Calculations on BiSb3SeTe5 [Cm] with DFT-LDA yield a unit-cell volume (20 atoms) of 612.1 Å³.

Calculations on rhombohedral La2FeBiO6 [R-3, No. 148] with CHGNet 0.3.0 (machine-learned potential) (remark: not the ground state) yield a unit cell volume (hexagonal axes, Z = 3) of 444.4 Å³.

Calculations on monoclinic Pt3Si with DFT (r2SCAN) yield a cell volume V of 238.2 Å³, a number of atoms in the cell of 16 and a volume per atom of 14.89 Å³.

With DFT (r2SCAN), we obtain for Zr3CCl8 [Fmmm] a unit-cell volume of 3562 Å³, a number of formula units Z of 8 and a volume per atom of 37.10 Å³.

With DFT-LDA, we obtain for orthorhombic Al3BSb3As [Amm2, No. 38] a volume of the conventional unit cell of 384.1 Å³ and a number of atoms in the cell of 16.

With PET-OMat-S (machine-learned potential), we obtain for orthorhombic FePtNi2 [Pmma, No. 51] a cell volume V of 99.40 Å³ and a number of formula units Z of 2.

With hybrid DFT (HSE06), we obtain for SrScPt2Zn [F222] a cell volume V of 429.1 Å³ and a number of formula units Z of 4.

Calculations on MgTeO4 [P2/c] with hybrid DFT (HSE06) yield a unit cell volume of 131.8 Å³ and a number of formula units Z of 2.